At the r2SCAN+rVV10 shifted to the HSE06 gap level, KCmTe4 [P4/nbm] shows a calculated absorption onset energy minus bandgap of 0.84 eV, a direct absorption onset at α = 10 μm⁻¹ of 1.83 eV, a linear absorption coefficient (direct transitions, 589 nm) of 24 per μm and a theoretical maximum power conversion efficiency of a 0.5 μm thick solar cell from direct absorption of 13.2 %. According to DFT (r2SCAN), praseodymium rhodium oxide (PrRhO3) [Pnma] (T = 300 K) has a phonon thermal conductivity (κph) of 7.3 W/mK, a lattice thermal conductivity without isotope scattering of 7.3 W/mK, a κL at 100 nm grain size of 5.0 W/mK, a lattice contribution to the thermal diffusivity of 2.7 mm²/s, a CV of 2.66 MJ/(m³ K) and an anharmonic phonon line width in % of frequency (heat-capacity-weighted average) of 1.8. At the DFT (r2SCAN) level, Fe2Co5 intermetallic [C2/m] shows a N_3d(EF) of Fe in states/(eV·Fe atom) of 0.36 and a N_3d(EF) of Co in states/(eV·Co atom) of 0.70. According to r2SCAN+rVV10, a-Ta0.94Te0.06O2.47 (remark: a learned potential made the glass) has a dens. of 7.326 g cm⁻³, an elastic modulus (E) of 83.235 GPa, a ⟨CN_cation⟩ of 5.476, a mean bond length of 1.950 Å and a ΔEf of -2.921 eV per atom.